Compound & Space group & Theory & Result \\
\hline
Al5 Cu1 Ti1 & P4/mmm & PBEsol & volume of the conventional unit cell 109.0 Å³; number of formula units Z 1 \\
Pb2ZrSnO6 & P4/mmm & PBE & volume of the conventional unit cell 143.7 Å³; number of formula units Z 1 \\
Al3 Cs2 F12 Rb1 & R-3m & r²SCAN & volume of the conventional unit cell (hexagonal axes) 826.2 Å³; number of formula units Z 3 \\
K2SCl6 & C2/m & HISS & volume of the conventional unit cell (Z = 2) 468.5 Å³ \\
Er1 Ir1 Si3 & I4mm & r²SCAN & volume of the conventional unit cell (10 atoms) 169.6 Å³ \\
Cu1 Ge4 Zr2 & Amm2 & r²SCAN+rVV10 & volume of the conventional unit cell 242.8 Å³; number of formula units Z 2; volume per atom 17.34 Å³ \\
Mg2 N3 V1 & Cmc2$_{1}$ & r²SCAN & volume of the conventional unit cell 287.3 Å³; number of atoms in the cell 24; volume per atom 11.97 Å³ \\
Zr3Nb2Os3 & P63/mcm & PBEsol & volume of the conventional unit cell 286.2 Å³; number of atoms in the cell 16 \\
2H-niobium diselenide & P6$_{3}$/mmc & r²SCAN & volume of the conventional unit cell (Z = 2) 141.1 Å³ \\
O8 Si3 W1 & Immm & PBEsol & volume of the conventional unit cell (24 atoms) 210.5 Å³ \\
Cu2 Fe2 S5 W1 & Cmcm & r²SCAN+rVV10 & volume of the conventional unit cell 654.0 Å³; number of atoms in the cell 40 \\
WPd3 & Fmmm & HSE06 & volume of the conventional unit cell 234.2 Å³; number of formula units Z 4 \\
Ce1 Cu1 Pd1 Si2 & I-4m2 & r²SCAN & volume of the conventional unit cell 171.0 Å³; number of formula units Z 2 \\
Fe1 Ni1 & R-3m & MACE-MPA-0 (machine-learned potential) & volume of the conventional unit cell (hexagonal axes, Z = 3) 68.58 Å³; volume per atom 11.43 Å³ \\
BaN3Cl & P21/m & PBEsol & volume of the conventional unit cell (Z = 2) 187.3 Å³ \\
LaGa2Sb & P4/mmm & PBEsol & volume of the conventional unit cell 92.64 Å³; number of formula units Z 1; volume per atom 23.16 Å³ \\
Br1 Cl4 In1 K4 & Cm & r²SCAN & volume of the conventional unit cell 647.0 Å³; number of formula units Z 2 \\
Ca2GaAl & Cmcm & r²SCAN & volume of the conventional unit cell 393.3 Å³; number of atoms in the cell 16 \\
Zn2Al3F13 & R-3m & PBE & volume of the conventional unit cell (hexagonal axes, 54 atoms) 1165 Å³; volume per atom 21.58 Å³ \\
K1 N2 O2 Zr3 & P-3m1 & r²SCAN & volume of the conventional unit cell (8 atoms) 104.6 Å³; volume per atom 13.07 Å³ \\
Mg4 Ni1 Zn3 & P4/mmm & r²SCAN+rVV10 & volume of the conventional unit cell 129.5 Å³; number of formula units Z 1 \\
spinel mercury indium sulfide & - & r²SCAN+rVV10 & volume of the conventional unit cell (56 atoms) 1294 Å³ \\
I1 Lu1 Na2 O6 & R3 & PBE & volume of the conventional unit cell (hexagonal axes, Z = 3) 420.6 Å³ \\
MgTaNb & Cmme & r²SCAN & volume of the conventional unit cell 227.3 Å³; number of atoms in the cell 12 \\